Calculated properties

Crystal & Symmetry & Functional & Remark & Result \\
\hline
Sr3NiO4 & Pmn21 & r2SCAN+U & - & unit cell volume 245.4 Å³; number of atoms in the cell 16 \\
rhombohedral Sr2TeS & #166 & r²SCAN & - & cell volume (hexagonal axes) 776.4 Å³; number of formula units Z 6; volume per atom 32.35 Å³ \\
orthorhombic In2TeSe & #31 & MACE-MPA-0+D3(BJ) (machine-learned potential) & - & unit-cell volume 520.6 Å³; number of formula units Z 4 \\
monoclinic Co5Ge & #10 & HSE06 & - & volume of the conventional unit cell 71.20 Å³; number of atoms in the cell 6 \\
hexagonal ScVB4 & #191 & PET-OMAD-S (machine-learned potential) & - & unit cell volume 51.77 Å³; number of atoms in the cell 6; volume per atom 8.628 Å³ \\
MgZn7S4Se4 & P3m1 & PBEsol & - & cell volume V 338.2 Å³; number of atoms in the cell 16 \\
orthorhombic B35C2N35 & #25 & HSE06+D3 & - & volume of the conventional unit cell 637.9 Å³; number of formula units Z 1 \\
monoclinic Fe2Ga3N5 & #5 & r²SCAN & - & conventional cell volume (20 atoms) 227.4 Å³; volume per atom 11.37 Å³ \\
InAlSb2 & Pmm2 & RPBE & - & volume of the conventional unit cell (4 atoms) 108.7 Å³; volume per atom 27.18 Å³ \\
monoclinic CuCo(PO4)2 & #11 & r2SCAN+U & - & unit-cell volume 285.4 Å³; number of atoms in the cell 24 \\
orthorhombic lithium metaphosphate & #20 & HSE06 & - & volume of the conventional unit cell (20 atoms) 243.0 Å³ \\
Pd7Te & Fm-3m & GFN1-xTB (tight binding) & - & cell volume V 502.2 Å³; number of atoms in the cell 32 \\
trigonal KCd2As2 & #164 & r²SCAN & - & unit cell volume (5 atoms) 138.4 Å³; volume per atom 27.68 Å³ \\
V3S4 & C2/m & r²SCAN & not the ground state & volume of the unit cell 218.3 Å³; number of formula units Z 2 \\
monoclinic Ta3Be2B4 & #12 & r²SCAN & - & unit cell volume (Z = 2) 172.3 Å³ \\
tetragonal ordered Zn0.2Hg0.8S & #119 & LDA & - & unit cell volume (20 atoms) 471.2 Å³; volume per atom 23.56 Å³ \\
rhombohedral Y7FeI12 & #148 & r2SCAN+rVV10 & - & cell volume (hexagonal axes) 2183 Å³; number of atoms in the cell 60; volume per atom 36.38 Å³ \\
In3SbTe2 & Immm & PBEsol & - & cell volume V 341.6 Å³; number of atoms in the cell 12 \\
β-tin elemental silicon & #141 & PET-OMAD-S (machine-learned potential) & - & unit cell volume 60.18 Å³; number of atoms in the cell 4 \\
tetragonal Zr2WN2 & #139 & r²SCAN & - & cell volume (Z = 6) 387.0 Å³ \\
La3Ni8 & P-4m2 & r²SCAN & - & cell volume V 181.2 Å³; number of atoms in the cell 11 \\
orthorhombic Co2Au2In3Sn & #25 & PBEsol & - & conventional cell volume 145.8 Å³; number of formula units Z 1; volume per atom 18.22 Å³ \\
orthorhombic Li2MnH4 & #65 & r²SCAN & - & conventional cell volume (14 atoms) 136.1 Å³ \\
Al6P3As2Sb & P-4m2 & PET-MAD-S 1.6 (machine-learned potential) & - & cell volume V (Z = 1) 272.1 Å³; volume per atom 22.68 Å³ \\
tetragonal HfV2WO10 & #75 & r2SCAN+rVV10 & - & unit cell volume 180.4 Å³; number of formula units Z 1 \\
diamond-cubic germanium & #227 & PBEsol & - & unit-cell volume (8 atoms) 182.9 Å³ \\
trigonal La2S2Te & #164 & r2SCANh & - & cell volume 152.1 Å³; number of atoms in the cell 5 \\
tetragonal Pb2SSe & #123 & PET-OMat-S (machine-learned potential) & - & unit cell volume 114.4 Å³; number of formula units Z 1; volume per atom 28.61 Å³ \\
orthorhombic TiWBC & #63 & r²SCAN & - & unit-cell volume 166.2 Å³; number of atoms in the cell 16 \\
NaBO2 & Pnma & r²SCAN & - & unit cell volume 180.5 Å³; number of atoms in the cell 16 \\
rhombohedral AcBe2F7 & #148 & r2SCAN+rVV10 & - & unit cell volume (hexagonal axes) 345.3 Å³; number of atoms in the cell 30 \\
tetragonal CaFeN & #131 & r²SCAN & - & conventional cell volume (Z = 2) 93.78 Å³ \\